Compound, Space group, Method, net magnetic moment μ [μB/atom]
MnPd₆Au₅, Cmmm, r2SCAN, 0.00